{"compound": "Sr2CuCrO3S", "space_group": "P4/nmm", "method": "DFT-r2SCAN", "unit-cell volume (16 atoms) [Å³]": 233.4, "volume per atom [Å³]": 14.59}
{"compound": "ScAgBr4", "space_group": "P2/m", "method": "PBE+D3(BJ)", "unit cell volume [Å³]": 169.1, "number of atoms in the cell": 6}
{"compound": "Zr2CuSb3", "space_group": "P-4m2", "method": "DFT-r2SCAN", "volume of the unit cell (6 atoms) [Å³]": 133.1}
{"compound": "TeO3", "space_group": "Fd-3m", "method": "DFT-r2SCAN", "unit cell volume [Å³]": 1000, "number of formula units Z": 16}
{"compound": "wurtzite BN", "method": "PET-OMat-S (machine-learned potential)", "unit-cell volume [Å³]": 23.86, "number of formula units Z": 2, "volume per atom [Å³]": 5.964}
{"compound": "Li5CuO2Te", "space_group": "P4/mmm", "method": "DFT-r2SCAN", "cell volume V (Z = 1) [Å³]": 130.1}
{"compound": "Y4InTe3", "space_group": "Cmmm", "method": "DFT-r2SCAN", "volume of the conventional unit cell [Å³]": 477.0, "number of formula units Z": 2, "volume per atom [Å³]": 29.81}
{"compound": "CaRh2O6", "space_group": "P-31m", "method": "DFT-PBEsol", "cell volume V (Z = 1) [Å³]": 111.2, "volume per atom [Å³]": 12.36}
{"compound": "Ca2Lu3ScO8", "space_group": "Cm", "method": "r2SCANh", "cell volume V [Å³]": 361.7, "number of atoms in the cell": 28}
{"compound": "Ag2Zn3Al2", "space_group": "C2/m", "method": "DFT-r2SCAN", "volume of the conventional unit cell (14 atoms) [Å³]": 222.9, "volume per atom [Å³]": 15.92}
{"compound": "V4FeTe4", "space_group": "I4/m", "method": "DFT-r2SCAN", "unit cell volume (Z = 2) [Å³]": 373.2, "volume per atom [Å³]": 20.73}
{"compound": "TaNbN2", "space_group": "P-6m2", "method": "DFT (LDA)", "unit cell volume [Å³]": 41.84, "number of atoms in the cell": 4, "volume per atom [Å³]": 10.46}
{"compound": "Pb4CdSnS6", "space_group": "P2/m", "method": "DFT-PBEsol", "cell volume V (12 atoms) [Å³]": 291.7}
{"compound": "CsLiTa2O6", "space_group": "Fm-3m", "method": "MACE-MPA-0+D3(BJ) (machine-learned potential)", "unit cell volume [Å³]": 527.2, "number of atoms in the cell": 40}
{"compound": "Zr3Pt2CuInSn2", "space_group": "Imm2", "method": "DFT-r2SCAN", "conventional cell volume (Z = 2) [Å³]": 380.2, "volume per atom [Å³]": 21.12}
{"compound": "Heusler TaRu2Al", "space_group": "Fm-3m", "method": "DFT (LDA)", "unit cell volume (16 atoms) [Å³]": 226.2}
{"compound": "Y3Ni6Al2", "space_group": "Im-3m", "method": "DFT-r2SCAN", "volume of the conventional unit cell [Å³]": 700.5, "number of formula units Z": 4, "volume per atom [Å³]": 15.92}
{"compound": "CsRb2TeF", "space_group": "P4/mmm", "method": "SevenNet-l3i5 (machine-learned potential)", "cell volume V [Å³]": 184.6, "number of formula units Z": 1}
{"compound": "Sc2OsSn", "space_group": "P21/m", "method": "r2SCAN+rVV10", "unit cell volume [Å³]": 154.4, "number of formula units Z": 2}
{"compound": "Mn2FeO3", "space_group": "I-4m2", "method": "r2SCAN+U", "cell volume V (12 atoms) [Å³]": 155.3}
{"compound": "OsSnO", "space_group": "Pmn21", "method": "DFT-PBEsol", "unit cell volume [Å³]": 93.85, "number of formula units Z": 2, "volume per atom [Å³]": 15.64}
{"compound": "TiWTaC3", "space_group": "P3m1", "method": "DFT-r2SCAN", "unit cell volume (6 atoms) [Å³]": 63.17}
{"compound": "Ta9B3As5Te2", "space_group": "P3m1", "method": "r2SCAN+rVV10", "unit-cell volume [Å³]": 321.7, "number of atoms in the cell": 19, "volume per atom [Å³]": 16.93}
{"compound": "Li5Zn2", "space_group": "R-3m", "method": "DFT (LDA)", "unit-cell volume (hexagonal axes) [Å³]": 309.3, "number of formula units Z": 3}
{"compound": "Zn2AlAsTe2", "space_group": "P3m1", "method": "r2SCAN+rVV10", "volume of the conventional unit cell [Å³]": 156.9, "number of formula units Z": 1}
{"compound": "AlFeO3", "space_group": "Amm2", "method": "DFT-HSE06", "remark": "not the ground state; doubtful", "volume of the unit cell [Å³]": 107.7, "number of atoms in the cell": 10}
{"compound": "V2STe2", "space_group": "P-6m2", "method": "MACE-MPA-0 (machine-learned potential)", "unit-cell volume [Å³]": 120.3, "number of atoms in the cell": 5}
{"compound": "CdIn2SnO6", "space_group": "P-3m1", "method": "rev-vdW-DF2", "unit cell volume [Å³]": 136.9, "number of atoms in the cell": 10}
{"compound": "Y2CoIr3Ge4", "space_group": "P-4m2", "method": "DFT-r2SCAN", "volume of the unit cell (Z = 1) [Å³]": 174.0}
{"compound": "GdCo3B2", "space_group": "P6/mmm", "method": "DFT-r2SCAN", "unit cell volume [Å³]": 65.16, "number of atoms in the cell": 6, "volume per atom [Å³]": 10.86}
{"compound": "ZrPt2", "space_group": "Immm", "method": "r2SCAN+rVV10", "unit-cell volume [Å³]": 103.7, "number of atoms in the cell": 6}
{"compound": "Ag2MnCr2S6", "space_group": "C2/m", "method": "PET-OMat-S (machine-learned potential)", "unit cell volume [Å³]": 455.6, "number of formula units Z": 2}